WPt3 [R-3m]
functional: EAM (force field)
cell volume V (hexagonal axes, Z = 3): 185.6 Å³

SrAgZnGe2 [I-4m2]
functional: r2SCAN
volume of the unit cell: 208.4 Å³
number of atoms in the cell: 10

Cd4LaY [F-43m]
functional: r2SCAN
volume of the conventional unit cell: 600.1 Å³
number of atoms in the cell: 24

SrFeZrTiO6 [F-43m]
functional: PET-OMat-S (machine-learned potential)
cell volume V: 518.8 Å³
number of atoms in the cell: 40

ZrSi5N8 [I-4]
functional: PET-MAD-S 1.6 (machine-learned potential)
cell volume V: 294.2 Å³
number of atoms in the cell: 28

Li2AgSn [F-43m]
functional: PET-MAD-S 1.6 (machine-learned potential)
unit cell volume (16 atoms): 279.6 Å³
volume per atom: 17.47 Å³

Ca2NiPdO6 [R3]
functional: PBEsol
conventional cell volume (hexagonal axes): 352.4 Å³
number of atoms in the cell: 30

Mg2Al2O5 [P6_3/mmc]
functional: r2SCAN
unit cell volume (Z = 2): 182.2 Å³

MgY2F8 [C2/m]
functional: LDA
cell volume (22 atoms): 271.5 Å³
volume per atom: 12.34 Å³

Li2PdGa [F-43m]
functional: PET-OMAD-S (machine-learned potential)
cell volume V: 217.3 Å³
number of formula units Z: 4

RuRh2Co2 [I4/mmm]
functional: PBEsol
cell volume: 123.7 Å³
number of atoms in the cell: 10

ordered Si0.1Ge0.9 [Cm]
functional: r2SCAN
volume of the conventional unit cell: 450.4 Å³
number of atoms in the cell: 20